DFT results

tetragonal Ag₂InGaTe₄ (space group I4̄2m, #121), neutral Ga antisite on the Ag site, 32-atom cell, from the pure elements / r2SCAN+D3(BJ) / defect formation energy 1.1 eV
cubic ordered In₀.₈₇₅Al₀.₁₂₅P (space group F4̄3m, #216), neutral P-site vacancy, site 16e at 0.88 0.88 0.88, P-rich / r2SCAN+rVV10 / defect formation energy 2.9 eV
monoclinic RbAlS₂ (space group C2, #5), neutral S-site vacancy (4-fold site), 32-atom cell, from the pure elements / HSE06 (remark: doubtful: it includes the strain energy of another functional's geometry) / defect formation energy 3.7 eV
orthorhombic SrPdCu (space group Pnma, #62), neutral Pd-site vacancy, Pd-rich / r²SCAN / defect formation energy 1.2 eV
orthorhombic CoRu (space group Pmma, #51), neutral Ru-site vacancy, Ru-rich / r²SCAN / defect formation energy 2.0 eV
WSeS (space group P-6m2), neutral W vacancy, site 1d at 1/3 2/3 0.5, W-rich / r2SCAN+rVV10 / defect formation energy 5.6 eV
tetragonal Ba₂Mn₃Sb₂O₂ (space group I4/mmm, #139), neutral Ba-site vacancy, Ba-rich / r²SCAN / defect formation energy 3.0 eV
L10 NiCu (space group P4/mmm), neutral Ni vacancy, Ni-rich / r²SCAN / defect formation energy 1.1 eV
Ti3C2N (space group Immm), neutral Ti vacancy, site 4i at 0 0 0.33, Ti-rich / r²SCAN / defect formation energy 6.6 eV
trigonal BeZnTe₂ (space group P3m1, #156), neutral Te antisite on the Zn site, 36-atom cell, from the pure elements / MS-B86bl (remark: doubtful: it includes the strain energy of another functional's geometry) / defect formation energy 3.0 eV
hexagonal Sc₂AsSe (space group P6₃/mmc, #194), neutral Sc-site vacancy, Sc-rich / r²SCAN / defect formation energy 2.5 eV
monoclinic HfTeO₅ (space group C2/c, #15), neutral O-site vacancy, O-rich / r²SCAN / defect formation energy 2.4 eV